Crystal & Symmetry & Case & Theory & Result \\
\hline
Ca4LaO(BO3)3 & Cm & holes & r2SCAN+SOC & S at carrier concentration 1e+18 cm⁻³ and T = 600 K 696 μV/K; S at carrier concentration 1e+19 cm⁻³ and T = 600 K 498 μV/K; S at carrier concentration 1e+20 cm⁻³ and T = 600 K 302 μV/K; S at carrier concentration 1e+21 cm⁻³ and T = 600 K 118 μV/K \\
Co2AlO4 & Imma & - & r2SCAN+U & net spin moment 0.00 μB per atom \\
monoclinic BaIn2UBr8 & P2/m, no. 10 & - & r2SCAN+U & saturation magnetisation μ_0M_s 0.047 T \\
monoclinic HfO2 & P21/c & Zr on Hf's site next to a vacancy of O & r2SCAN & lowest calculated energy vs. the NN pair (charge +2, separation 3.57 Å) 0.01 eV; lowest calculated energy vs. the NN pair (charge +2, separation 3.73 Å) 0.01 eV; lowest calculated energy vs. the NN pair (charge +2, separation 3.92 Å) 0.02 eV; lowest calculated energy vs. the NN pair (charge +2, separation 4.28 Å) 0.01 eV; lowest calculated energy vs. the NN pair (charge +2, separation 4.52 Å) 0.00 eV; lowest calculated energy vs. the NN pair (charge +2, separation 4.77 Å) 0.00 eV \\